Simulation summary

SnBi (space group C2/m) / r2SCAN+rVV10 / permittivity at 633 nm (ε1): -33 / permittivity at 633 nm (ε2): 17
ErPt2 on AlN(0001) / r2SCAN with HSE06 band edges (remark: this method failed its lab check; 4f levels left out) / electron barrier: 2.93 eV / hole barrier: 2.68 eV
W2Pd3Pt3 (space group C222) / MGGAC / density of states within about 0.2 eV of the Fermi level: 0.619 states/eV per atom
monoclinic YAM, F-on-O substitution, 4e (0.08, 0.51, 0.39), under optimal growth conditions for forming this defect / r2SCAN with HSE06 band edges / formation energy with Fermi level in mid gap: -1.19 eV
Pd2Pt3Cu4 (space group C2/m) / r2SCAN meta-GGA / calculated band gap with spin-orbit coupling: 0.00 eV
Cs4SSe (space group R-3m), neutral Cs vacancy (10-fold site), 24-atom host supercell / r2SCAN meta-GGA / mean outward shift of the defect site's first shell of neighbours: -0.086 Å / largest shift of a host atom: 0.279 Å
HfZr5GaSb2 (space group Amm2), (001) plane strained biaxially by -1% / HSE06 hybrid DFT / calculated band gap: 0.00 eV
La2MgNiO6 (space group R-3), Ni vacancy / r2SCAN with HSE06 band edges (remark: further charges may be stable) / zero phonon line (electron capture at charge -1): 1.36 eV / relaxation energy (electron capture at charge -1): 0.58 eV / mean phonon energy (electron capture at charge -1): 44 meV / lower bound on the Huang Rhys factor (electron capture at charge -1): 13.1 / classical barrier to nonradiative capture (electron capture at charge -1): 0.26 eV / emission peak if radiative (electron capture at charge -1): 0.78 eV
Mn11Si5 (space group Pm-3m) / r2SCAN meta-GGA / wavelength (dip in reflectance): 560 nm / reflectance (dip in reflectance): 43 %
YOF (yttrium oxyfluoride) (space group P21/c) / an estimate of Ce³⁺'s light (r2SCAN+U ΔSCF and a learned potential's force constants, scaled to measurement) / estimated energy of Ce³⁺'s 5d-4f emission: 3.30 eV
LaPuO2I2 (space group P4mm) / r2SCAN+rVV10 / formation energy: -2.90 eV per atom
MgCoF4 (space group I-42m) / r2SCAN+U shifted to the HSE06 gap / refractive index at long wavelengths: 1.49 / electronic permittivity: 2.22 / refractive index at 589 nm: 1.50 / birefringence at long wavelengths: 0.005 / birefringence at 589 nm: 0.006 / Abbe number: 81
LiCN (lithium cyanide) (space group Pnma) / r2SCAN meta-GGA / nearest neighbours (C–N): 1.17 Å / nearest neighbours (Li–N): 2.05 Å
CsLi2TlBr6 (space group P1) / r2SCAN+rVV10 / field gradient Vzz (Cs): 6.41 ×10²¹ V/m² / field gradient's asymmetry (Cs): 0.18 / quadrupole coupling size (Cs): 0.532 MHz / highest NQR line (Cs): 0.114 MHz / field gradient Vzz (Tl): -7.27 ×10²¹ V/m² / field gradient's asymmetry (Tl): 0.79
InBi (space group Immm) / r2SCAN+rVV10 / electrons per atom (filled shells, In 5s): 1.4 / band centre from the Fermi level (filled shells, In 5s): -4.87 eV / electrons per atom (filled shells, In 5p): 1.7 / electrons per atom (filled shells, Bi 6s): 1.7 / band centre from the Fermi level (filled shells, Bi 6s): -10.78 eV / electrons per atom (filled shells, Bi 6p): 3.1
Ca2AuSi2 (space group C2/m), (20-1) surface, ending in Si over Ca / r2SCAN meta-GGA / work function: 2.86 eV
CaPdAu4 (space group F-43m) / r2SCAN meta-GGA / states at the Fermi level per eV per atom of its element (Ca 3d): 0.15 / states at the Fermi level per eV per atom of its element (Pd 4d): 0.17 / states at the Fermi level per eV per atom of its element (Au 5d): 0.056
cubic GeTe(100) on top of TbPO4(110) / r2SCAN+rVV10 / work of separation: 0.350 J/m² / shortest distance across: 2.55 Å / interface dipole: -0.204 eV
K2CrH2F8 (space group P21/c) / r2SCAN+U shifted to the HSE06 gap / refractive index at 589 nm (along b): 1.43 / refractive index at 589 nm (at 8° from c): 1.49 / refractive index at 589 nm (nearly perpendicular to the bc plane): 1.51
(H3O)2ZrF6 (space group C2/c), hole transport / r2SCAN with spin–orbit coupling (remark: The holes are so heavy that they may hop rather than move in bands, which the calculation assumes) / highest power factor over relaxation time (300 K): 7.6 ×10¹⁰ W/(m K² s) / highest power factor over relaxation time (600 K): 7.4 ×10¹⁰ W/(m K² s) / highest power factor over relaxation time (900 K): 6.9 ×10¹⁰ W/(m K² s)
Mn3Sb2O4I4 (space group Cmce) / HSE06 hybrid DFT / sizes of the largest moments within atomic spheres (Mn): 4.06 μB
YMgAu2Ga2 (space group P-3m1) / r2SCAN meta-GGA / shear modulus: 38.0 GPa / Young's modulus: 100 GPa / Poisson ratio: 0.32 / density: 9.30 g/cm³ / hydrostatic bulk modulus: 87.4 GPa / universal anisotropy index: 0.44
CBr4 (carbon tetrabromide) (space group I-42m), under 3 GPa / HISS+SOC / calculated band gap: 4.16 eV
HfZrCN (space group R3m) / r2SCAN meta-GGA / plasma frequency: 6.54 eV / rms Fermi velocity: 9.16 ×10⁵ m/s / resistivity times mean free path: 10.9 ×10⁻¹⁶ Ω m² / lowest plasma frequency: 6.41 eV / highest plasma frequency: 6.61 eV / resistivity times mean free path along best axis: 10.8 ×10⁻¹⁶ Ω m²